First-principles data

At the full matrix elements in PBEsol, on HSE06's bands level, rhombohedral AlPSZn (R3m, rhombohedral) shows a μn computed using full matrix elements of 210 cm²/Vs.
According to r²SCAN+D3(BJ)-ATM+SOC, tetragonal Mo4W3 (I4/mmm, tetragonal) (remark: doubtful) has an electronic density of states near the Fermi level (within about 0.2 eV) of 0.453 states/eV per atom.
According to LDA, rhombohedral Sc2SeTe2 (R-3m, rhombohedral) ((0001) biaxial strain, ε∥ = +2.4%, ε⊥ = 0) has an E_strained − E_unstrained of 8.817 meV atom⁻¹ and a ⟨σ∥⟩ (tension positive) of 2.362 GPa.
According to r²SCAN+rVV10, monoclinic Na3Pa2Se6Tl (C2/m, monoclinic) has an effective mass of electrons along the crystallographic b axis of 4.7 m_0, an electron effective mass at 4° from c* of 5.1 m_0 and a me* at 4° from a of 25 m_0.